DFT results

r2SCAN gives InYN$_{2}$ in #166 a net magnetization of 0.00 Bohr magnetons per atom.
HSE06 gives rutile-type ZrO$_{2}$ a net magnetization of 0.00 Bohr magnetons per atom.
r2SCAN gives HfFeNaS$_{3}$ in #2 a net magnetization of 0.00 Bohr magnetons per atom.
MN15-L gives CrBaLi$_{2}$O$_{4}$ in #121 (parallel magnetic moments) a net magnetization of 0.25 Bohr magnetons per atom.
r2SCAN predicts that Al$_{2}$Pd$_{5}$Ta in #139 has a net magnetization of 0.02 Bohr magnetons per atom.
r2SCAN predicts that Cu$_{2}$Gd$_{2}$O$_{2}$TeSe in #99 has a net magnetization of 0.00 Bohr magnetons per atom.
r²SCAN+rVV10 gives CuCsPo$_{3}$Se in #19 a net magnetization of 0.00 Bohr magnetons per atom.
r²SCAN+rVV10 gives Ba12Ga3O4 in Im-3 a net magnetization of 0.00 Bohr magnetons per atom.
r2SCAN predicts that Y$_{2}$SiO$_{5}$ in #62 has a net magnetization of 0.00 Bohr magnetons per atom.
r2SCAN predicts that Cd$_{2}$Na$_{2}$OTe$_{2}$ in #139 has a net magnetization of 0.00 Bohr magnetons per atom.
r2SCAN predicts that TlHfO$_{5}$As in #33 has a net magnetization of 0.00 Bohr magnetons per atom.
HSE06 predicts that MnTe2 in P-3m1 has a net magnetization of 1.04 Bohr magnetons per atom.
r²SCAN+rVV10 predicts that Rb3Ce3GeS8 in R-3m has a net magnetization of 0.07 Bohr magnetons per atom.
r2SCAN gives In$_{2}$Zn$_{7}$Te$_{9}$ in #160 a net magnetization of 0.00 Bohr magnetons per atom.
HSE06+D3 gives GeSb$_{2}$Se$_{4}$ in #160 a net magnetization of 0.00 Bohr magnetons per atom.
r²SCAN+rVV10 predicts that CaGa2Ge2O8 in P-1 has a net magnetization of 0.00 Bohr magnetons per atom.
r2SCAN gives Sn$_{2}$AlTi$_{5}$ in #140 a net magnetization of 0.00 Bohr magnetons per atom.
HSE06 predicts that ZnMnIn$_{2}$F$_{6}$ in #225 has a net magnetization of 0.50 Bohr magnetons per atom.
r2SCAN gives Ir$_{5}$Ni$_{5}$Ba$_{6}$Rb$_{4}$O$_{30}$ in #164 (remark: the magnetic order is undecided) a net magnetization of 0.42 Bohr magnetons per atom.
optB86b-vdW predicts that GaMnO$_{3}$ in #194 has a net magnetization of 0.80 Bohr magnetons per atom.
r2SCAN gives V2Mn4Al3C3 in C2/c a net magnetization of 0.00 Bohr magnetons per atom.
HSE06+D3 gives CrIn$_{2}$Te$_{4}$ in #12 (remark: the magnetic order is undecided) a net magnetization of 0.00 Bohr magnetons per atom.
r²SCAN+U predicts that CrIn$_{3}$F$_{6}$ in #148 has a net magnetization of 0.30 Bohr magnetons per atom.
BLYP predicts that SnCo$_{2}$Mn in #123 has a net magnetization of 1.25 Bohr magnetons per atom. Experiment gives SnCo2Mn (L21) a saturation moment per atom of 1.27 μB (spontaneous magnetisation at 4.2 or 5 K).